Sr2RhCdN (P4/mmm, #123), uniaxial strain ε = +2% along [001]
functional: DFT (PBEsol)
D(E) averaged from about 0.2 eV below to about 0.2 eV above EF: 0.408 states/eV per atom
elastic strain energy: 6.124 meV/atom
uniaxial tensile stress (negative in compression): 4.418 GPa